Simulation summary

Crystal & Theory & Interface energy per unit area [J/m2] \\
\hline
Zr$_{5}$Si$_{3}$ on a ZnO (10-10) substrate & r²SCAN & -1.41 \\
OsO$_{2}$ on a Si (001) substrate & r²SCAN & -3.41 \\